Computed values

When PtSc2Ge [#11] is calculated with r²SCAN, harmonic, the maximum phonon frequency (r2SCAN) is 279 cm-1, the softest cell-doubling zone-boundary phonon in r2SCAN (imaginary frequencies given as negative) is 17 cm-1, the upper-to-lower edge frequency ratio of the lowest phonon band gap (r2SCAN, 1 if no gap) is 1, the single-axis r.m.s. atomic displacement √⟨u²⟩ of Ge at T = 0 K (r2SCAN meta-GGA) is 0.0427 angstrom, the Ge phonon band center from r2SCAN is 154 cm-1 and the mean force constant of Ge (r2SCAN) is 113 N/m.